First-principles data

crystal; space group; method; directional harmonic mean hole mass ⟨1/mh*⟩⁻¹ [mₑ]
ordered Sc0.5In0.5N; #166; SCAN; 0.420